According to r2SCAN, ThCr2Si2-type As₂LaNi₂ has a density of 7.78 g/cm³, an atomization energy per atom of 4.69 eV per atom and an electronic DOS g(E_F) of 0.50 per eV per atom. According to r2SCAN, CdF₄Na₂ (Cmmm) has a density of 3.71 g/cm³ and an atomization energy per atom of 3.66 eV per atom. As measured, CaMg2As2 (P-3m1) has a density of 3.4 g/cm³ (Al2CaSi2 type, X-ray density). According to r2SCAN, CaMg2As2 (P-3m1) has a density of 3.40 g/cm³ and an atomization energy per atom of 3.39 eV per atom. Experimentally, LiGaSe2 (Pna21) has a density of 4.24 g/cm³ (single crystal, calculated from X-ray cell). At the r²SCAN+rVV10 level, LiGaSe2 (I-42d) shows a density of 4.24 g/cm³, a formation energy with respect to competing phases of -75 meV per atom and an atomization energy per atom of 3.56 eV per atom. At the PBEsol level, CaHf₃S₆ (C2/m) shows a density of 5.86 g/cm³ and an electronic DOS g(E_F) of 0.32 per eV per atom. According to r²SCAN+rVV10, FMnO (P4₁2₁2) has a density of 4.73 g/cm³, a formation energy with respect to competing phases of 16 meV per atom and an atomization energy per atom of 4.88 eV per atom. According to PBE, CuNa₂P (Cmcm) has a density of 2.92 g/cm³, a formation energy with respect to competing phases of -42 meV per atom and an atomization energy per atom of 2.68 eV per atom. According to r2SCAN, KInF4 (Cmcm) has a density of 3.59 g/cm³ and an atomization energy per atom of 4.05 eV per atom. According to r2SCAN, BCaFeO₄ (Ama2) has a density of 3.62 g/cm³, a formation energy with respect to competing phases of 55 meV per atom and an atomization energy per atom of 5.99 eV per atom. At the PBE level, MoNb₄Ru₃ (Im-3m) shows a density of 9.91 g/cm³, an atomization energy per atom of 7.04 eV per atom and an electronic DOS g(E_F) of 0.99 per eV per atom. At the PBE level, Cs3ScBr4Cl2 (C2/c) shows a density of 2.95 g/cm³, a formation energy with respect to competing phases of 13 meV per atom and an atomization energy per atom of 3.39 eV per atom. According to r²SCAN+U, Al₇CrH₄O₁₄ (P1) has a density of 3.88 g/cm³ and a formation energy with respect to competing phases of 30 meV per atom. According to r2SCAN, YGe2 (Cmcm) has a density of 6.02 g/cm³, a formation energy with respect to competing phases of 31 meV per atom and an electronic DOS g(E_F) of 0.40 per eV per atom. At the r2SCAN level, CdZn(CO3)2 (R-3) shows a density of 4.77 g/cm³ and an atomization energy per atom of 5.02 eV per atom. According to r2SCAN, Cs2Cd2SnSb (P4mm) has a density of 5.44 g/cm³, a formation energy with respect to competing phases of 64 meV per atom, an atomization energy per atom of 1.90 eV per atom and an electronic DOS g(E_F) of 0.24 per eV per atom. As measured, CCaN2 (R-3m) has a density of 2.29 g/cm³ (given as specific gravity). According to r2SCAN, CCaN₂ (Cmc2₁) has a density of 2.88 g/cm³, a formation energy with respect to competing phases of 293 meV per atom and an atomization energy per atom of 5.55 eV per atom. Experiment gives CuFePt2 (P4/mmm) a density of 15.21 g/cm³ (tulameenite, calculated from X-ray cell). According to r2SCAN, CuFePt₂ (P4/mmm) has a density of 15.46 g/cm³, a formation energy with respect to competing phases of 22 meV per atom, an atomization energy per atom of 5.27 eV per atom and an electronic DOS g(E_F) of 0.28 per eV per atom. At the PBE level, LiSn₄Y₄ (P2₁/c) shows a density of 5.69 g/cm³, a formation energy with respect to competing phases of 28 meV per atom, an atomization energy per atom of 4.16 eV per atom and an electronic DOS g(E_F) of 0.62 per eV per atom. In the lab, F2Mn (P42/mnm) shows a density of 3980 kg/m³, or 3.98 g/cm³ (tetragonal, 298 K). At the r²SCAN+U level, rutile F₂Mn shows a density of 3.89 g/cm³ and a formation energy with respect to competing phases of -209 meV per atom. According to r2SCAN, Ni2ZrAl (P63/mmc) has a density of 6.76 g/cm³, an atomization energy per atom of 5.29 eV per atom and an electronic DOS g(E_F) of 0.72 per eV per atom. According to r2SCAN, B₃O₆Y (C2) has a density of 3.05 g/cm³, a formation energy with respect to competing phases of 37 meV per atom and an atomization energy per atom of 6.90 eV per atom. At the r²SCAN+U level, O₆TiY₂Zn (Pmmn) shows a density of 5.02 g/cm³. According to r2SCAN, CIn₂La₆ (Fm-3m) has a density of 6.45 g/cm³, a formation energy with respect to competing phases of 4 meV per atom and an electronic DOS g(E_F) of 0.58 per eV per atom. As measured, MoSe2 (P63/mmc) has a density of 6.9 g/cm³. At the r²SCAN+D4 level, 2H-MoSe2 (P63/mmc) shows a density of 6.61 g/cm³ and a formation energy with respect to competing phases of -232 meV per atom. According to r²SCAN+rVV10, As₂BaK₂Sr (R3m) has a density of 3.37 g/cm³, a formation energy with respect to competing phases of 69 meV per atom and an atomization energy per atom of 2.97 eV per atom. According to r²SCAN+D4, F₄IO₂Ta (C2) has a density of 5.36 g/cm³ and a formation energy with respect to competing phases of 53 meV per atom. In experiments on B4Cr (Pnnm), the density is 4.25 g/cm³ (theoretical density). According to r2SCAN, oP10-B₄Cr has a density of 4.34 g/cm³, a formation energy with respect to competing phases of -61 meV per atom, an atomization energy per atom of 5.92 eV per atom and an electronic DOS g(E_F) of 0.07 per eV per atom. According to r2SCAN, BU (Cmcm) has a density of 15.68 g/cm³, an atomization energy per atom of 6.22 eV per atom and an electronic DOS g(E_F) of 0.841 per eV per atom. According to r2SCAN, Gd₄K₆O₉ (P2/m) has a density of 4.89 g/cm³, a formation energy with respect to competing phases of 40 meV per atom and an atomization energy per atom of 5.06 eV per atom. According to r²SCAN+rVV10, Cl₆LaLiRb₂ (P2₁/c) has a density of 3.06 g/cm³, a formation energy with respect to competing phases of 50 meV per atom and an atomization energy per atom of 4.02 eV per atom. At the PBE level, Al₂CaGe₂ (P-3m1) shows a density of 3.63 g/cm³, a formation energy with respect to competing phases of -94 meV per atom, an atomization energy per atom of 3.64 eV per atom and an electronic DOS g(E_F) of 0.12 per eV per atom. According to r2SCAN, Fe₇Ga (Fm-3m) has a density of 7.86 g/cm³, a formation energy with respect to competing phases of 67 meV per atom, an atomization energy per atom of 4.44 eV per atom and an electronic DOS g(E_F) of 0.64 per eV per atom.